First-principles data

According to DFT (r2SCAN), tetragonal Al₄Ir₃Pd [P4/mmm, #123] has an Ir 5d partial density of states at the Fermi level per eV per Ir atom of 0.34, a Pd 4d partial density of states at the Fermi level per eV per Pd atom of 0.29 and an Al 3p partial density of states at the Fermi level per eV per Al atom of 0.15.